Computed values

When a film of cadmium cyanamide (01-12) on hafnium oxide (010) [Pbca] is calculated with r2SCAN+rVV10, the work of interfacial separation is 1.03 J m⁻², the shortest interfacial contact distance is 2.20 Å and the potential step due to the interface dipole is -0.78 eV.

We ran r2SCAN+rVV10 on a cobalt aluminide (110)/tetragonal zirconia-type zirconia(001) stack (remark: this method failed a lab check: a work of adhesion's change between two substrates) and found that its work of separation (WoS) is 1.24 J m⁻², its adhesion energy W_ad (capped at twice the metal's surface energy) is 1.24 J m⁻² and its Young contact angle θ_Y is 122 deg.

When a silver(111)/strontium oxide (110) stack is calculated with r2SCAN+rVV10 (remark: this method failed a lab check: a work of adhesion's change between two substrates), the work of separation (WoS) is 1.07 J m⁻², the adhesion energy W_ad (capped at twice the metal's surface energy) is 1.07 J m⁻² and the Young contact angle θ_Y is 98 deg.

We ran r2SCAN+rVV10 on a film of titanium disilicide (010) [Fddd] on Te2SO7(010) (remark: this method failed a lab check: work of separation) and found that its work of interfacial separation is 0.57 J m⁻².

When a gold(111)/zinc tungstate (010) stack is calculated with r2SCAN+rVV10 (remark: this method failed a lab check: a work of adhesion's change between two substrates), the work of separation (WoS) is 0.59 J m⁻², the adhesion energy W_ad (capped at twice the metal's surface energy) is 0.59 J m⁻² and the Young contact angle θ_Y is 121 deg.

We ran r2SCAN+rVV10 on a film of NbIr(100) on Bi2Al4O9(010) (remark: this method failed a lab check: work of separation) and found that its work of interfacial separation is 2.51 J m⁻².

When I4/mmm Ca2ZnN2(001) on Ama2 Sr2GeSe4(100) is calculated with r2SCAN+rVV10, the work of interfacial separation is 0.59 J m⁻², the shortest interfacial contact distance is 2.39 Å and the potential step due to the interface dipole is -0.38 eV.

When a film of thorium diselenide (101) on zinc telluride (110) is calculated with r2SCAN+rVV10, the work of interfacial separation is 0.457 J m⁻², the shortest interfacial contact distance is 2.57 Å and the potential step due to the interface dipole is 0.226 eV.

When a film of lanthanum oxybromide (001) on AlInP2(100) [zincblende (110)] is calculated with r2SCAN+rVV10, the work of interfacial separation is 0.186 J m⁻², the shortest interfacial contact distance is 3.41 Å and the potential step due to the interface dipole is -0.236 eV.

We ran r2SCAN+rVV10 on a film of tetragonal barium titanate (100) on PZT 50/50 (110) [perovskite (100)] and found that its work of interfacial separation is 2.59 J m⁻², its shortest interfacial contact distance is 1.98 Å and its potential step due to the interface dipole is -2.46 eV.

When a ruthenium(0001)/barium oxide (001) stack is calculated with r2SCAN+rVV10 (remark: this method failed a lab check: a work of adhesion's change between two substrates), the work of separation (WoS) is 0.950 J m⁻², the adhesion energy W_ad (capped at twice the metal's surface energy) is 0.949 J m⁻² and the Young contact angle θ_Y is 135 deg.

When Pm-3m RuAl(100) on I4/mmm TiAl3(001) is calculated with r2SCAN+rVV10, the work of interfacial separation is 5.69 J m⁻², the shortest interfacial contact distance is 2.29 Å and the contact potential difference Φ(RuAl) − Φ(TiAl3) is 0.19 eV.

When a film of hexagonal carbon(0001) on scandium diboride (10-11) is calculated with r2SCAN+rVV10, the work of interfacial separation is 0.474 J m⁻², the shortest interfacial contact distance is 2.99 Å and the contact potential difference Φ(C) − Φ(ScB2) is 0.621 eV.

When a film of Ge4As2Te7(0001) on chromia(0001) is calculated with r2SCAN+rVV10, the work of interfacial separation is 0.57 J m⁻² and the shortest interfacial contact distance is 2.72 Å.

We ran r2SCAN+rVV10 on Mo(110) on Y2SiO5(−111) (X2 oxyorthosilicate structure) (remark: this method failed a lab check: a work of adhesion's change between two substrates) and found that its work of separation (WoS) is 1.45 J m⁻², its adhesion energy W_ad (capped at twice the metal's surface energy) is 1.45 J m⁻² and its Young contact angle θ_Y is 125 deg.

When a film of zinc silicon arsenide (101) on barium stannate (100) is calculated with r2SCAN+rVV10, the work of interfacial separation is 0.926 J m⁻², the shortest interfacial contact distance is 1.98 Å and the potential step due to the interface dipole is 0.557 eV.

We ran r2SCAN+rVV10 on a film of hafnium disilicide (010) on gold(111) and found that its work of interfacial separation is 2.83 J m⁻², its shortest interfacial contact distance is 2.47 Å and its contact potential difference Φ(HfSi2) − Φ(Au) is -0.877 eV.

We ran r2SCAN+rVV10 on a film of tin selenide (111) [Cmcm] on indium borate (10-14) and found that its work of interfacial separation is 0.93 J m⁻² and its shortest interfacial contact distance is 2.20 Å.

When a film of CsCuO(100) on tetragonal hafnium oxide (001) is calculated with r2SCAN+rVV10, the work of interfacial separation is 1.07 J m⁻², the shortest interfacial contact distance is 2.02 Å and the potential step due to the interface dipole is -2.20 eV.

We ran r2SCAN+rVV10 on a film of silver chloride (100) on strontium pyrotantalate (010) and found that its work of interfacial separation is 0.727 J m⁻², its shortest interfacial contact distance is 2.42 Å and its potential step due to the interface dipole is 0.0588 eV.

When a film of germanium(110) on Si3Ge(112) [diamond structure (110)] is calculated with r2SCAN+rVV10, the work of separation (WoS) is 3.09 J m⁻², the shortest interfacial contact distance is 2.39 Å and the interface dipole barrier is 0.16 eV.

We ran r2SCAN+rVV10 on a film of nickel(111) on technetium(0001) and found that its work of interfacial separation is 4.55 J m⁻², its shortest interfacial contact distance is 2.42 Å and its contact potential difference Φ(Ni) − Φ(Tc) is 0.390 eV.

When Fm-3m Au(111) on Pbcn Mo2C(010) is calculated with r2SCAN+rVV10, the work of interfacial separation is 3.17 J m⁻², the shortest interfacial contact distance is 2.21 Å and the contact potential difference Φ(Au) − Φ(Mo2C) is 0.770 eV.

We ran r2SCAN+rVV10 on a film of indium(101) on potassium cuprate(III) (010) (remark: this method failed a lab check: work of separation) and found that its work of interfacial separation is 0.457 J m⁻².